Simulation summary

[EAM (force field)] Ni-Pt-Al compound Ni7PtAl4 (space group Pm, No. 6): unit cell volume = 154.2 Å³, number of atoms in the cell = 12
[DFT (PBEsol)] Nb2Co3Cu (space group Ama2): unit cell volume = 299.7 Å³, number of formula units Z = 4, volume per atom = 12.49 Å³
[DFT-LDA] PdZnF6 (space group R-3): unit cell volume (hexagonal axes, Z = 3) = 270.5 Å³, volume per atom = 11.27 Å³
[DFT (PBEsol)] Y-Pt-Cu-Al compound Y3Pt2CuAl3 (space group P-62m, No. 189): unit cell volume (Z = 1) = 170.9 Å³
[SevenNet-l3i5 (machine-learned potential)] Ta-Nb-Pt compound Ta2Nb2Pt (space group Cm, No. 8): unit cell volume (Z = 2) = 180.6 Å³, volume per atom = 18.06 Å³
[DFT (PBE)] PtPdGeSi (space group P21/m, No. 11): unit cell volume (8 atoms) = 128.1 Å³
[TM] Ag3VTe4 (space group P-43m): unit cell volume = 244.3 Å³, number of formula units Z = 1
[r2SCAN meta-GGA] RbGeBi (space group P63mc, No. 186): unit cell volume = 218.0 Å³, number of atoms in the cell = 6, volume per atom = 36.34 Å³